Computed values

Crystal, Space group, Theory, Electronic DOS in a window of about ±0.2 eV centered on the Fermi energy [states/eV per atom], Average v_F [10⁵ m/s]
SnZnTi2, #139, LDA, 0.740, 3.369